HSE06 gives a tetragonal CrAl2(001) slab (I41/amd) (11.5 Å film) a density of electronic states g(E) within roughly 0.2 eV on either side of the Fermi level of 0.332 states/eV per atom, a near-EF spin polarization of -30.66 % and a maximum local spin moment of 3.805 μB. PBEsol gives tetragonal KRb3Li4Te4 (I4mm) a computed minimum direct energy gap of 2.356 eV. r2SCAN predicts that orthorhombic ScRh3Ga2 (Cmmm) has a bare Drude plasma energy of 3.66 eV, a lowest bare plasma energy over all polarisations of 2.98 eV, a lowest-energy plasmon of 13.26 eV, a fraction of incident sunlight absorbed by an opaque specimen of 49 %, a luminous transmittance of a 10 nm thick film of 28 % and a hyperbolic bandwidth of 0.00 eV. HSE06 predicts that rhombohedral Bi2CoFeO6 (R3) has a computed band gap of 3.0 eV. MACE-MPA-0 (machine-learned potential) gives trigonal CGe4Si (P3m1) (remark: without LO-TO splitting) a highest optical phonon frequency at Γ of 507 1/cm. r²SCAN+rVV10 predicts that trigonal scandium(III) telluride (P-31c) (at 600 K) has a lattice thermal conductivity (κl) along [100] of 1.8 W/mK, a lattice thermal conductivity along the b axis of 1.8 W/mK and a lattice thermal conductivity along the c axis of 1.4 W/mK. PBEsol predicts that orthorhombic bismuth(III) selenide (-1.5% uniaxial strain along [010]) has a computed minimum direct energy gap of 0.942 eV. Experimentally, unstrained Bi2Se3 (tetradymite, R-3m) has a band gap of 0.27 eV (298 K). PET-OMat-S (machine-learned potential) gives orthorhombic Ba2ScNbO6 (Amm2) (-1.5% biaxial strain in the (010) plane) an E_strained − E_unstrained of 5.415 meV per atom and an average in-plane normal stress (+ tensile, − compressive) of -4.034 GPa.